DFT results

## F2InTl in P4mm, no. 99
r²SCAN+rVV10 results
vertical distance between the top and bottom atoms of a layer: 2.92 Å
layer strain upon isolation from the bulk: -0.2 %
stacking period per layer in the parent crystal: 5.14 Å
closest interlayer contact distance: 3.57 Å

## Ca5Se4S in Immm, at 600 K
r²SCAN+rVV10 results
phonon frequency below which 50% of the heat is carried for a grain size of 100 nm: 90 cm-1
phonon frequency below which 90% of the heat is carried for a grain size of 100 nm: 142 cm-1

## MgPd2Si2Sr in P-3m1, no. 164
r2SCAN results
intensity reflection coefficient at 450 nm: 30 %
intensity reflection coefficient at 550 nm: 65 %
intensity reflection coefficient at 633 nm: 71 %
intensity reflection coefficient at 650 nm: 71 %

## BBaF5 in Pmn21, no. 31, electrons
HSE06 with spin–orbit coupling results
Seebeck coefficient α for a doping density of 1e+18/cm³ at 900 K: -571 uV/K
Seebeck coefficient α for a doping density of 1e+19/cm³ at 900 K: -374 uV/K
Seebeck coefficient α for a doping density of 1e+20/cm³ at 900 K: -188 uV/K
Seebeck coefficient α for a doping density of 1e+21/cm³ at 900 K: -73 uV/K

## AgScZrSe4 in Imma
HSE06 results
computed band gap Eg: 0.91 eV

## AlCo4Fe (20-1) surface in C2/m, no. 12
r2SCAN results
surface energy: 2.38 J/m²

## Br6HgKU in P-31c, no. 163
r²SCAN+U results
hull distance: 132 meV/atom
crystallographic density Dx: 4.15 g cm⁻³

## Cr4VW3 (110) surface in P4/mmm, no. 123, film thickness 6.3 Å
HSE06 results
remark: doubtful: it includes the strain energy of another functional's geometry
surface energy: 3.86 J/m²

## Cs3F9Ga2 in P63/mmc, no. 194, calculated at 300 K
r2SCAN results
lattice contribution to the thermal conductivity along a within one grain of size 100 nm: 0.76 W m-1 K-1
b-axis κph within one 100 nm crystallite: 0.76 W m-1 K-1
lattice contribution to the thermal conductivity along c within one grain of size 100 nm: 0.93 W m-1 K-1

## Cu5Ga3 in Cmmm, no. 65
r2SCAN results
density of states at the Fermi energy: 0.27 per eV per atom

## Mg6AgGa in I4/mmm
r2SCAN results
Ag 4d PDOS at EF (states/eV/Ag atom): 0.041
Ga 4s PDOS at EF (states/eV/Ga atom): 0.066
Ga 4p PDOS at EF (states/eV/Ga atom): 0.46

## NbScSi2 in P2/c, no. 13
r2SCAN results
remark: metallic, and in good metals electrons carry most of the heat
Pugh's ratio B/G: 1.61
speed of longitudinal sound waves: 7.42 km/s
shear-wave speed cs: 4.33 km/s
Debye velocity: 4.80 km/s
Debye temp.: 563 K
theoretical minimum κL: 1.4 W m-1 K-1

## P63/mmc YCuO2(10-10) on P63mc InN(10-10)
r²SCAN+rVV10 with HSE06 band edges results
valence band offset Ev(film) − Ev(substrate): 0.35 eV
conduction band offset Ec(film) − Ec(substrate): 3.59 eV

## C7H14Ag2N4S2 in P-1, no. 2
r²SCAN+rVV10 results
E_form: -0.09 eV/atom

## ErO8P2Rb3 in P-3m1, no. 164, electrons
HSE06 results
Seebeck coefficient α for a doping density of 1e+18/cm³ at 600 K: -482 uV/K
Seebeck coefficient α for a doping density of 1e+19/cm³ at 600 K: -287 uV/K
Seebeck coefficient α for a doping density of 1e+20/cm³ at 600 K: -116 uV/K

## Cl6Rb2Sn in Fm-3m, no. 225, electrons
r²SCAN with spin–orbit coupling results
Seebeck coefficient α for a doping density of 1e+18/cm³ at 900 K: -548 uV/K
Seebeck coefficient α for a doping density of 1e+19/cm³ at 900 K: -351 uV/K
Seebeck coefficient α for a doping density of 1e+20/cm³ at 900 K: -168 uV/K